DFT results

* La₂NiO₅ (space group P2₁/c, no. 14): DFT-r2SCAN volume 12.4 Å³ per atom
* Y₂Rh₄Ge₃Sb (space group P-4m2, no. 115): DFT-r2SCAN resistivity times mean free path along worst axis 34.9 ×10⁻¹⁶ Ω m²
* P6/mmm TaB2(10-12) on Pbam Ti9Se2(010): r2SCAN+rVV10 work of separation 2.88 J/m², shortest distance across 2.21 Å, contact potential 0.124 eV
* (YₓIn₁₋ₓ)₂O₃ (x = 0.104) (space group Ia-3, no. 206), disordered solid solution: DFT-HSE06 computed band gap 2.88 eV